Calculated properties

When In4Pd2MgLa in Amm2, orthorhombic is calculated with r²SCAN, the bulk modulus is 78 GPa.